{"compound": "GaSc₃O", "space_group": "#63", "method": "r²SCAN", "bulk modulus [GPa]": 108}
{"compound": "C₃₄H₃₀N₄O₁₂", "space_group": "#2", "method": "r²SCAN + spin-orbit coupling", "VB spin splitting [meV]": 0.00, "VB spin-splitting coefficient α [eV Å]": 0.00, "energy separation of the spin-split conduction bands [meV]": 0.00, "linear spin-splitting coefficient of the conduction band [eV Å]": 0.00}
{"compound": "cubic CeO₂(111) on top of rhombohedral RbErO₂(0001)", "method": "r²SCAN+rVV10", "work of separation [J/m^2]": 0.41, "shortest distance across the interface [Å]": 2.96, "interfacial dipole [eV]": 2.78}
{"compound": "amorphous aluminum barium magnesium silicon oxynitride (Ba/(Al+Ba+Mg+Si) = 0.2, Mg/(Al+Ba+Mg+Si) = 0.19, Si/(Al+Ba+Mg+Si) = 0.15, N/(N+O) = 0.16)", "method": "r²SCAN+rVV10", "remark": "a learned potential made the glass", "harmonic specific heat at 500 K [J/g·K]": 0.703, "harmonic specific heat at 600 K [J/g·K]": 0.735}
{"compound": "β-Al₁.₂₅In₀.₅Ga₀.₂₅O₃/β-(AlₓGa₁₋ₓ)₂O₃ (x = 0.375) heterojunction, pseudomorphic on β-Al₀.₇₅Ga₁.₂₅O₃(001)", "method": "a dielectric-dependent hybrid + spin-orbit coupling", "conduction band discontinuity ΔEc (positive if higher in β-Al₀.₇₅Ga₁.₂₅O₃) [eV]": 0.251, "theoretical energy gap of β-Al₁.₂₅In₀.₅Ga₀.₂₅O₃ [eV]": 5.601, "theoretical energy gap of β-Al₀.₇₅Ga₁.₂₅O₃ [eV]": 5.937}
{"compound": "Li2TlGaSe4", "space_group": "C2", "method": "OFR2", "theoretical band gap [eV]": 1.45}
{"compound": "Zn₁₃Na", "space_group": "#226", "method": "r²SCAN", "volume-normalised absorption cross-section of a small spherical particle in water over 400–700 nm [μm²/μm³]": 7.5, "volume-normalised absorption cross-section of a small spherical particle in water over 700–1350 nm [μm²/μm³]": 2.0}
{"compound": "ordered BaTe₀.₇₅Se₀.₂₅", "space_group": "#47", "method": "r²SCAN+rVV10", "Ba 5p orbital occupancy per atom": 6.0, "band center ε_5p − E_VBM of occupied Ba states [eV]": -12.48, "Te 5s orbital occupancy per atom": 1.9, "band center ε_5s − E_VBM of occupied Te states [eV]": -9.27, "Te 5p orbital occupancy per atom": 5.4, "band center ε_5p − E_VBM of occupied Te states [eV]": -0.97}
{"compound": "CuTaZrHf", "space_group": "#139", "method": "BEEF-vdW", "remark": "doubtful: the cell and its end members may not have kept one structure", "enthalpy of mixing ΔH_mix from the P4/mmm end members HfZr₂Cu and HfTa₂Cu [meV atom⁻¹]": 30.79}
{"compound": "Cu2HgSiSeS3", "space_group": "Cm", "method": "r²SCAN", "frequency of the most intense IR-active phonon [cm^-1]": 467, "intensity of the strongest IR band [km/mol]": 753, "total integrated IR intensity [km/mol]": 2424, "ωLO,max [cm^-1]": 509}
{"compound": "YZr3N4", "space_group": "R-3m", "system": "(01-15) surface", "method": "r²SCAN", "work function Φ [eV]": 2.37}
{"compound": "HfSn(BO3)2", "space_group": "R-3", "system": "119Sn Mössbauer spectrum", "method": "r²SCAN", "δ(Sn) relative to CaSnO₃ or SnO₂ [mm/s]": 4.57, "Sn Mössbauer ΔEQ [mm/s]": 0.21, "zz component of the Sn electric-field-gradient tensor in its principal axis system [×10²¹ V/m²]": -2.49, "asymmetry parameter of the electric field gradient at Sn": 0.00}
{"compound": "Sn₃Zn₅Sr₂", "space_group": "#72", "method": "r²SCAN", "maximum ρλ over the transport axes [×10⁻¹⁶ Ω m²]": 36.7}
{"compound": "D019 Ti₃Al(0001) on top of orthorhombic LaYO₃(110)", "method": "r²SCAN+rVV10", "remark": "this method failed a lab check: work of separation", "work of separation [J/m^2]": 2.09}
{"compound": "Sn₂Ti₃S₅Se₅", "space_group": "#156", "method": "rVV10", "wavenumber of the lowest-lying optical phonon at the Brillouin zone centre (negative if imaginary) [cm^-1]": -60.46}
{"compound": "AlB₃O₆", "space_group": "#176", "method": "PBE0", "theoretical direct band gap [eV]": 8.70, "mass density [g cm⁻³]": 2.41, "energy relative to competing phases [meV atom⁻¹]": 38}